Calculated properties

Q: What does r2SCAN+rVV10 give for amorphous Ta0.62Nb0.24La0.14O2.36 (remark: a learned potential made the glass; this method failed its lab check; its conductivities tend to be low)?
A: The Allen–Feldman (AF) thermal conductivity at T = 300 K is 0.682 W/mK and the thermal diffusivity a (T = 300 K) is 0.313 mm²/s.

Task: estimate the r2SCAN+rVV10 with HSE06 band edges result for P-3m1 MgBr2(0001) on I41/amd TiO2(101).
Answer: valence band offset of MgBr2 with respect to TiO2 0.511 eV and conduction band offset of MgBr2 with respect to TiO2 2.38 eV

Q: What does r2SCAN give for ZnAl10O16 [R3m] (remark: signs depend on the cell's orientation)?
A: The electronic EO coefficient r33^el is 0.09 pm/V, the electronic EO coefficient r22^el is -0.01 pm/V, the electronic EO coefficient r13^el is -0.01 pm/V and the electronic EO coefficient r51^el is -0.01 pm/V.

Task: estimate the r2SCAN+rVV10 result for MnHf3Te4 [P-3m1].
Answer: ρ_calc 8.23 g/cm³, energy relative to competing phases 312 meV/atom, crystal binding energy relative to isolated atoms 4.68 eV atom⁻¹ and D(EF) 0.40 per eV per atom